Computed values

Formula & Symmetry & Case & Theory & Remark & Result & measured \\
\hline
Pd$_{3}$GeSe$_{5}$ & R3, rhombohedral & - & PBEsol+DMFT & - & Sommerfeld constant 5.265 mJ/(mol K²) & - \\
SrCu2GeSe4 & Ama2 & - & DFT (r2SCAN) & - & Cv (T = 50 K) 80.0 J/(mol K); Cv (T = 100 K) 143.2 J/(mol K); Cv (T = 200 K) 181.6 J/(mol K); Cv (T = 298 K) 191.2 J/(mol K); Cv (T = 600 K) 197.6 J/(mol K); Cv (T = 1000 K) 198.4 J/(mol K) & - \\
Zr6C5 & P3112 & - & DFT (r2SCAN) & - & energy above the convex hull 0.0 meV atom⁻¹; cohesive energy of the solid 7.54 eV atom⁻¹; density of states at the Fermi energy 0.25 per eV per atom; Sommerfeld parameter γ from the bare DOS at E$_{F}$ 6.4 mJ/(mol K²); density 6.39 g/cm3 & - \\
amorphous Si52Al25Zr23 oxide & - & - & r2SCAN+rVV10 & a learned potential made the glass & vibrational entropy (300 K) 1.85 k_B per atom; zero-point energy (ZPE) 92.7 meV atom⁻¹ & - \\
ordered TiSb$_{0.5}$P$_{0.5}$ & P6$_{3}$/mmc, hexagonal & with the lattice vectors of Zr$_{2}$SbP & PBEsol+DMFT & - & Sommerfeld constant 2.828 mJ/(mol K²) & - \\
Sr$_{3}$Au$_{3}$Ga & C2/m, monoclinic & - & DFT (r2SCAN) & - & energy above the convex hull 33 meV atom⁻¹; cohesive energy of the solid 3.39 eV atom⁻¹; density of states at the Fermi energy 0.60 per eV per atom; Sommerfeld parameter γ from the bare DOS at E$_{F}$ 9.94 mJ/(mol K²); density 8.02 g/cm3; ΔE$_{f}$ with SOC -0.755 eV atom⁻¹ & - \\
NbMn2Pd8 & C2/m & - & DFT (r2SCAN) & - & energy above the convex hull 53 meV atom⁻¹; cohesive energy of the solid 4.55 eV atom⁻¹; density of states at the Fermi energy 0.49 per eV per atom; Sommerfeld parameter γ from the bare DOS at E$_{F}$ 12.8 mJ/(mol K²); density 10.58 g/cm3 & - \\
chromium tetraboride (CrB$_{4}$) & Pnnm, orthorhombic & - & DFT (r2SCAN) & - & heat capacity C$_{p}$ at 300 K 70.0 J/(mol K); heat capacity per unit mass at 300 K 0.735 kJ/(kg K); electronic part of the specific heat 0.5 J/(mol K) & - \\
Nb$_{3}$VS$_{8}$ & Imm2, orthorhombic & - & PBEsol+DMFT & - & Sommerfeld constant 40.18 mJ/(mol K²) & - \\
Ni$_{8}$RuRh$_{2}$ & C2/m, monoclinic & - & DFT (r2SCAN) & - & energy above the convex hull 41 meV atom⁻¹; cohesive energy of the solid 4.91 eV atom⁻¹; density of states at the Fermi energy 1.00 per eV per atom; Sommerfeld parameter γ from the bare DOS at E$_{F}$ 26.0 mJ/(mol K²); density 10.1 g/cm3 & - \\
YSc$_{2}$CuAl$_{3}$Ge$_{2}$ & Amm2, orthorhombic & - & DFT (r2SCAN) & - & energy above the convex hull 9 meV atom⁻¹; cohesive energy of the solid 4.54 eV atom⁻¹; density of states at the Fermi energy 0.41 per eV per atom; Sommerfeld parameter γ from the bare DOS at E$_{F}$ 8.73 mJ/(mol K²); density 4.81 g/cm3 & - \\
cobalt diselenide (CoSe$_{2}$) & C2/m, monoclinic & - & PBEsol+DMFT & - & Sommerfeld constant 2.898 mJ/(mol K²) & CoSe2 (phase not stated): Sommerfeld coefficient 11.01 mJ/(mol K²) (polycrystal) \\